Computed values

With r2SCAN, we obtain for Al2 Co7 Y3 (No. 166) a main component V_zz of the EFG tensor at Al of -2.37 ×10²¹ V/m², an asymmetry parameter η of the Al EFG tensor of 0.00, an absolute value of the nuclear quadrupole coupling constant of aluminum of 8.40 MHz and a position of the highest-frequency peak in the aluminum NQR spectrum of 2.52 MHz.
Calculations on Ag1 La1 Se3 Sn1 (No. 62) with r2SCAN+rVV10 yield a main component V_zz of the EFG tensor at Ag of 3.36 ×10²¹ V/m², an asymmetry parameter η of the Ag EFG tensor of 0.93, a main component V_zz of the EFG tensor at La of 3.94 ×10²¹ V/m², an asymmetry parameter η of the La EFG tensor of 0.44, an absolute value of the nuclear quadrupole coupling constant of lanthanum of 19.6 MHz and a position of the highest-frequency peak in the lanthanum NQR spectrum of 4.12 MHz.
With r2SCAN, we obtain for Mg2 Pd3 Zr1 (No. 123) a main component V_zz of the EFG tensor at Mg of 0.05 ×10²¹ V/m², an asymmetry parameter η of the Mg EFG tensor of 0.00, an absolute value of the nuclear quadrupole coupling constant of magnesium of 0.219 MHz, a position of the highest-frequency peak in the magnesium NQR spectrum of 0.066 MHz, a main component V_zz of the EFG tensor at Zr of -4.69 ×10²¹ V/m² and an asymmetry parameter η of the Zr EFG tensor of 0.00.
Calculations on Ag1 Ba3 O6 Sb1 (No. 167) with r2SCAN yield a main component V_zz of the EFG tensor at Sb of 0.78 ×10²¹ V/m², an asymmetry parameter η of the Sb EFG tensor of 0.00, an absolute value of the nuclear quadrupole coupling constant of antimony of 10.2 MHz, a position of the highest-frequency peak in the antimony NQR spectrum of 3.07 MHz, a main component V_zz of the EFG tensor at O of 6.79 ×10²¹ V/m² and an asymmetry parameter η of the O EFG tensor of 0.42.
With r2SCAN+rVV10, we obtain for C14H12BF2NO2 (No. 9) a main component V_zz of the EFG tensor at B of -0.182 ×10²¹ V/m², an asymmetry parameter η of the B EFG tensor of 0.94, an absolute value of the nuclear quadrupole coupling constant of boron of 0.178 MHz, a position of the highest-frequency peak in the boron NQR spectrum of 0.101 MHz, a main component V_zz of the EFG tensor at N of 3.23 ×10²¹ V/m² and an asymmetry parameter η of the N EFG tensor of 0.67.
With r2SCAN+U, we obtain for Ac3 Mn1 Ni2 O9 (No. 164) a main component V_zz of the EFG tensor at Ni of -0.14 ×10²¹ V/m², an asymmetry parameter η of the Ni EFG tensor of 0.00, an absolute value of the nuclear quadrupole coupling constant of nickel of 0.562 MHz, a position of the highest-frequency peak in the nickel NQR spectrum of 0.281 MHz, a main component V_zz of the EFG tensor at Mn of -0.10 ×10²¹ V/m² and an asymmetry parameter η of the Mn EFG tensor of 0.00.
With r2SCAN+rVV10, we obtain for C5H5CdIN6O (No. 14) a main component V_zz of the EFG tensor at Cd of -2.62 ×10²¹ V/m², an asymmetry parameter η of the Cd EFG tensor of 0.21, a main component V_zz of the EFG tensor at O of -12.8 ×10²¹ V/m², an asymmetry parameter η of the O EFG tensor of 0.83, an absolute value of the nuclear quadrupole coupling constant of oxygen of 7.94 MHz and a position of the highest-frequency peak in the oxygen NQR spectrum of 2.16 MHz.
With r2SCAN, we obtain for As1 Ca1 P1 (No. 9) a main component V_zz of the EFG tensor at Ca of -1.96 ×10²¹ V/m², an asymmetry parameter η of the Ca EFG tensor of 0.77, an absolute value of the nuclear quadrupole coupling constant of calcium of 1.93 MHz, a position of the highest-frequency peak in the calcium NQR spectrum of 0.388 MHz, a main component V_zz of the EFG tensor at As of -28.4 ×10²¹ V/m² and an asymmetry parameter η of the As EFG tensor of 0.45.
Calculations on I3 O1 Y2 (No. 12) with r2SCAN+rVV10 yield a main component V_zz of the EFG tensor at O of 1.05 ×10²¹ V/m², an asymmetry parameter η of the O EFG tensor of 0.98, an absolute value of the nuclear quadrupole coupling constant of oxygen of 0.652 MHz and a position of the highest-frequency peak in the oxygen NQR spectrum of 0.173 MHz.
Calculations on BiZnF5 (C2/c) with r2SCAN yield a main component V_zz of the EFG tensor at Bi of 18.2 ×10²¹ V/m², an asymmetry parameter η of the Bi EFG tensor of 0.49, an absolute value of the nuclear quadrupole coupling constant of bismuth of 186 MHz, a position of the highest-frequency peak in the bismuth NQR spectrum of 30.4 MHz, a main component V_zz of the EFG tensor at Zn of -7.07 ×10²¹ V/m² and an asymmetry parameter η of the Zn EFG tensor of 0.20.
With r2SCAN, we obtain for Al1 Ga2 Ni5 (No. 139) a main component V_zz of the EFG tensor at Ga of -3.42 ×10²¹ V/m², an asymmetry parameter η of the Ga EFG tensor of 0.00, an absolute value of the nuclear quadrupole coupling constant of gallium of 14.2 MHz, a position of the highest-frequency peak in the gallium NQR spectrum of 7.08 MHz, a main component V_zz of the EFG tensor at Al of 0.21 ×10²¹ V/m² and an asymmetry parameter η of the Al EFG tensor of 0.00.
With r2SCAN+U, we obtain for Mn1 O21 P6 Ta2 (No. 14) a main component V_zz of the EFG tensor at Mn of 1.95 ×10²¹ V/m², an asymmetry parameter η of the Mn EFG tensor of 0.73, an absolute value of the nuclear quadrupole coupling constant of manganese of 15.6 MHz, a position of the highest-frequency peak in the manganese NQR spectrum of 4.32 MHz, a main component V_zz of the EFG tensor at Ta of -4.73 ×10²¹ V/m² and an asymmetry parameter η of the Ta EFG tensor of 0.86.